Computed values

Crystal & Space group & Theory & Result \\
\hline
Ba$_3$GdInS$_6$ & R$\bar{3}$c, #167 & r²SCAN+rVV10 & lattice vibrational entropy at 50 K 48 J/(mol K); lattice vibrational entropy at 100 K 142 J/(mol K); lattice vibrational entropy at 200 K 292 J/(mol K); lattice vibrational entropy at 298 K 392 J/(mol K); lattice vibrational entropy at 600 K 578 J/(mol K); lattice vibrational entropy at 1000 K 716 J/(mol K) \\
Ta$_6$Nb$_3$Zn & P2$_1$/m, #11 & DFT (r2SCAN) & distance to the convex hull 51 meV atom⁻¹; cohesion energy 6.84 eV atom⁻¹; Fermi-level density of states 0.98 per eV per atom; bare linear specific-heat coefficient γ$_b$ 23.1 mJ/(mol K²); mass density 13.46 g cm⁻³; formation energy with SOC 0.006 eV atom⁻¹ \\